DFT results

Formula & Space group & Functional & Result \\
\hline
LiCoNiGe & F-43m & HISS & cell volume (Z = 4) 168.2 Å³; volume per atom 10.51 Å³ \\
Li2AuSb & F-43m & LDA & cell volume 270.3 Å³; number of formula units Z 4 \\